First-principles data

When Sn₄OF₆ [P2₁2₁2₁, No. 19] is calculated with r2SCAN meta-GGA, the largest Pockels coefficient is 1.25 pm/V, the largest n3r is 7.83 pm/V and the largest n3r over the permittivity along the field is 0.49 pm/V.
We ran r2SCAN meta-GGA on Ti₅Co₃ [P4/mmm, No. 123] and found that its mean Bader basin volume (Ti) is 11.9 Å³ and its mean Bader basin volume (Co) is 17.5 Å³.
We ran r2SCAN meta-GGA on CoPdZrSi₂ [F222, No. 22] and found that its density of states within about 0.4 eV of the Fermi level is 0.582 states/eV per atom.
We ran r²SCAN+rVV10 on a neutral vacancy on the indium sublattice in InSb₂Te₄ [R3̄m, No. 166] (In-rich conditions) and found that its unrelaxed formation energy is 0.66 eV.
We ran DFT (PBEsol) on the (110) surface of L12 Pt3Sn [Pm-3m] and found that its work function is 4.95 eV.
When the complex formed by an oxygen antisite on the nitrogen site and an oxygen antisite on the nitrogen site in sinoite (disilicon dinitride oxide) is calculated with HSE06 hybrid DFT (remark: some electrons of O_N(-3) may be the host's own), the binding energy (positive if they attract) (Fermi level at the conduction band's bottom) is -1.02 eV.
We ran r2SCAN meta-GGA on Ga3AlN2As2 [Pm] and found that its energy of formation is -0.42 eV per atom.
When gallium(III) telluride (Ga₂Te₃) [Imm2, No. 44] is calculated with r²SCAN+rVV10, the volume is 31.3 Å³ per atom.
When beta-zirconium nitride bromide is calculated with r²SCAN+rVV10, the shear modulus is 26 GPa and the Young's modulus is 67 GPa.
We ran CAM-B3LYP on Sr2BiI [R-3m] and found that its calculated band gap is 4.11 eV.
We ran r²SCAN+rVV10 on NaMn(SCN)₃·3H₂O [P3̄, No. 147] and found that its mean Bader basin volume (S) is 27.1 Å³.
We ran r2SCAN meta-GGA on SrRhAgAs [P4/nmm, No. 129] and found that its field gradient Vzz (Sr) is -5.09 ×10²¹ V/m², its field gradient's asymmetry (Sr) is 0.00, its quadrupole coupling size (Sr) is 37.5 MHz, its highest NQR line (Sr) is 6.25 MHz, its field gradient Vzz (Rh) is -0.47 ×10²¹ V/m² and its field gradient's asymmetry (Rh) is 0.00.
When ZrNb₃Fe₈ [P4̄m2, No. 115] is calculated with r2SCAN meta-GGA, the shear modulus is 90 GPa and the Young's modulus is 229 GPa.
We ran HSE06 + SOC on conduction-band electrons in Cs₂LiY(BH₄)₆ [Fm3̄, No. 202] and found that its highest power factor over relaxation time (300 K) is 24 ×10¹⁰ W/(m K² s), its highest power factor over relaxation time (600 K) is 42 ×10¹⁰ W/(m K² s) and its highest power factor over relaxation time (900 K) is 49 ×10¹⁰ W/(m K² s).
When Heusler ErAg₂In is calculated with r2SCAN meta-GGA, the electrons per atom (filled shells, Er 5d) is 2.3, the band centre from the Fermi level (filled shells, Er 5d) is -2.45 eV, the electrons per atom (filled shells, Ag 4d) is 9.7, the band centre from the Fermi level (filled shells, Ag 4d) is -5.33 eV, the electrons per atom (filled shells, In 5s) is 1.2 and the band centre from the Fermi level (filled shells, In 5s) is -6.11 eV.
When Mg₂RhO₂(BO₃) [Pbam, No. 55] is calculated with r2SCAN meta-GGA, the shear modulus is 89.6 GPa, the Young's modulus is 230 GPa, the Poisson ratio is 0.28, the density is 4.64 g/cm³, the hydrostatic bulk modulus is 174 GPa and the universal anisotropy index is 0.89.
When Ag₂HgGeTe₃S [Cm, No. 8] is calculated with r²SCAN + SOC (remark: The undoped crystal's own electrons and holes change the coefficient by 10 μV/K or more up to 10¹⁹ per cm³ at 600 K and up to 10²⁰ at 900 K, and the second set's often at heavier doping and lower temperature too. Those values, of which some even have their sign reversed, hang on the gap, and on giving electrons and holes the same relaxation time. r2SCAN usually makes a gap too narrow. HSE06 gives these bands a gap of 0.62 eV), the undoped carriers of each sign (300 K) is 1.9e+16 per cm³, the undoped carriers of each sign (600 K) is 1.2e+18 per cm³ and the undoped carriers of each sign (900 K) is 8.2e+18 per cm³.
We ran r2SCAN meta-GGA on Zr₆RuZn [I4/mmm, No. 139] and found that its wavelength (dip in reflectance) is 400 nm and its reflectance (dip in reflectance) is 51 %.
We ran r2SCAN meta-GGA on a (101̄4) slab of NASICON-type AgSn₂(PO₄)₃ (O termination above O and Sn) and found that its outer atoms move out from slab middle (O) is -0.47 Å.
We ran r²SCAN+rVV10 on a neutral In vacancy (site 3 of 3) in Au2In3Sn [P-4m2] (24-atom cell) and found that its density of states within about 0.4 eV of the Fermi level is 0.328 states/eV per atom.
We ran r2SCAN meta-GGA on Ba₃Ga(BO₃)₃ [R3̄, No. 148] and found that its bulk modulus is 96 GPa.
We ran r2SCAN meta-GGA on CrSiSe₂F [P4/mmm, No. 123] and found that its absorption of a small sphere in water (400 to 700 nm) is 27 μm²/μm³ and its absorption of a small sphere in water (700 to 1350 nm) is 13 μm²/μm³.
When NbSn2 on Ge(110) is calculated with r2SCAN meta-GGA, the interface energy is 0.89 J/m².
We ran r²SCAN+U on CoVO4 [Cmcm] (remark: without LO-TO splitting) and found that its top optical phonon is 968 cm⁻¹.